FrPuO4 (P4/mmm) | r2SCAN shifted to the HSE06 gap | ordinary refractive index at 589 nm: 2.65 | refractive index n in the crystallographic c direction at λ = 589 nm: 2.14
Bi2 K3 O12 P3 (C2/c) | r2SCAN shifted to the HSE06 gap | real part of the refractive index at 589 nm with the electric field 44° off the a axis: 1.81 | principal refractive index at 589 nm (axis inclined 19° to c): 1.83 | refractive index for 589 nm light polarised parallel to the b-axis: 1.83
Hg1 Mn1 O6 Po1 (P312) | r2SCAN shifted to the HSE06 gap | ordinary refractive index at 589 nm: 2.97 | refractive index n in the crystallographic c direction at λ = 589 nm: 2.68
Y2CuP2O (C2/m) | r2SCAN shifted to the HSE06 gap | refractive index for 589 nm light polarised parallel to the b-axis: 3.48 | index of refraction at 589 nm approximately perpendicular to the bc-plane: 3.95 | principal refractive index at 589 nm (axis inclined 8° to c): 3.87